DFT results

Cs3NaGa4Te6 [C2/m] was studied in r2SCANh, where its calculated electronic band gap equals 1.78 eV.